Calculated properties

When Ta3NbN4O4 (space group P1) is calculated with HSE, the calculated lowest direct band-gap energy E_dir is 3.240 eV.
When NiAs-type BaO (space group P63/mmc) (+2.4% uniaxial strain along [1-100]) is calculated with HSE, the calculated lowest direct band-gap energy E_dir is 3.817 eV, the ΔE vs. the undeformed cell is 2.775 meV per atom and the uniaxial tensile stress (negative in compression) is 1.811 GPa. When unstrained BaO (NaCl type, Fm-3m) is measured, the smallest direct gap is 3.98 eV (single crystal, 2 K, direct gap at X point).